Calculated properties

| Compound | Space group | Method | Remark | Result |
|---|---|---|---|---|
| orthorhombic Ge3TiO8 | Pmmm, No. 47 | r2SCAN+rVV10 | - | volume of the unit cell 114.5 Å³; number of formula units Z 1 |
| cubic indium nitride | - | r2SCAN+rVV10 | - | cell volume (Z = 4) 124.4 Å³; volume per atom 15.54 Å³ |
| Ga3N2As | Imm2 | PBE | - | unit cell volume (12 atoms) 180.5 Å³; volume per atom 15.04 Å³ |
| cubic PbAcNi2O6 | Fm-3m, No. 225 | r2SCAN | - | cell volume 455.6 Å³; number of formula units Z 4 |
| orthorhombic CsDyZnTe3 | Cmcm, No. 63 | optB88-vdW | - | cell volume V 861.8 Å³; number of atoms in the cell 24; volume per atom 35.91 Å³ |
| trigonal MnRh3GaSi | P3m1, No. 156 | r2SCAN | - | cell volume 79.98 Å³; number of atoms in the cell 6; volume per atom 13.33 Å³ |
| FeF4 | Cmmm | r2SCAN+rVV10 | not the ground state; doubtful: two programs disagree under rVV10 | cell volume V 120.4 Å³; number of formula units Z 2 |
| RbF·H2O | Cmce | r2SCAN+rVV10 | - | volume of the conventional unit cell (Z = 8) 515.2 Å³ |
| YScO3 | R-3 | MACE-MPA-0 (machine-learned potential) | - | volume of the conventional unit cell (hexagonal axes) 400.5 Å³; number of atoms in the cell 30 |
| monoclinic Li4Zn2GaSbSe2S6 | C2, No. 5 | r2SCAN | - | cell volume V 689.6 Å³; number of atoms in the cell 32; volume per atom 21.55 Å³ |
| Li3InBi2 | P-3m1 | r2SCAN+rVV10 | - | unit cell volume (6 atoms) 130.0 Å³ |
| tetragonal CuAgB2Se4 | I-4, No. 82 | PBEsol | - | cell volume (16 atoms) 282.6 Å³ |
| trigonal Ga4Al4N5As3 | P3m1, No. 156 | optPBE-vdW | - | unit-cell volume 247.9 Å³; number of atoms in the cell 16; volume per atom 15.50 Å³ |
| monoclinic K2HfBr4Cl2 | C2/m, No. 12 | r2SCAN+rVV10 | - | unit cell volume (Z = 2) 541.6 Å³ |
| tetragonal MgVRh2 | P4/mmm, No. 123 | PET-OMat-S (machine-learned potential) | - | conventional cell volume (4 atoms) 58.32 Å³ |
| tetragonal Ti5Se4 | I4/m, No. 87 | PET-OMAD-S (machine-learned potential) | - | unit cell volume 316.4 Å³; number of atoms in the cell 18 |
| rhombohedral GdKSe2 | R-3m, No. 166 | HSE06 | - | cell volume (hexagonal axes, 12 atoms) 357.6 Å³; volume per atom 29.80 Å³ |
| orthorhombic Zr2N2BrI | Pmm2, No. 25 | HSE06+D3 | - | unit cell volume 139.8 Å³; number of atoms in the cell 6 |
| BC8 germanium | - | PBE | - | unit cell volume (16 atoms) 352.3 Å³ |
| C12H24AgI3S6 | C2/m | r2SCAN+rVV10 | - | unit cell volume 1108 Å³; number of atoms in the cell 92 |
| Ti2W2C3 | C2/m | r2SCAN | - | cell volume V 157.4 Å³; number of atoms in the cell 14 |
| tetragonal CdInAlSe4 | I-4, No. 82 | BLYP | - | unit cell volume 429.1 Å³; number of formula units Z 2; volume per atom 30.65 Å³ |
| monoclinic Ba8Mn8O21 | C2, No. 5 | r2SCAN | - | unit cell volume (Z = 2) 1019 Å³ |
| monoclinic Ti3Pt2Ni | P21/m, No. 11 | SevenNet-0 (machine-learned potential) | - | unit cell volume (Z = 2) 184.2 Å³ |
| orthorhombic Au3SbO6 | Cmmm, No. 65 | PBEsol | - | cell volume (Z = 2) 267.2 Å³; volume per atom 13.36 Å³ |
| CaNiSb | F-43m | r2SCAN+rVV10 | - | cell volume V 257.8 Å³; number of atoms in the cell 12 |
| orthorhombic hafnia | Pbcn, No. 60 | PBE | - | unit cell volume (12 atoms) 150.7 Å³; volume per atom 12.56 Å³ |
| high tridymite (silica) | - | Tersoff (force field) | - | unit cell volume 218.8 Å³; number of atoms in the cell 12; volume per atom 18.23 Å³ |
| AlB2-type niobium diboride | P6/mmm, No. 191 | PBE | - | unit-cell volume 27.76 Å³; number of formula units Z 1 |
| Cs8Rb3O4 | P-3m1 | r2SCAN+rVV10 | - | volume of the unit cell (Z = 1) 700.9 Å³; volume per atom 46.73 Å³ |
| monoclinic Pt4Au2Ag3 | C2/m, No. 12 | EAM (force field) | - | unit cell volume (18 atoms) 280.5 Å³; volume per atom 15.58 Å³ |
| hexagonal MgScAu2Si2 | P-6m2, No. 187 | r2SCAN | - | unit cell volume (Z = 1) 104.9 Å³; volume per atom 17.48 Å³ |